DFT results

Crystal	Space group	Functional	Result
V₉Cu	Cmmm	r2SCAN	bulk modulus 189 GPa
YCo₅P₂	Immm	r2SCAN	elastic constant (C44) 59.2 GPa; elastic constant (C55) 146 GPa; elastic constant (C66) 113 GPa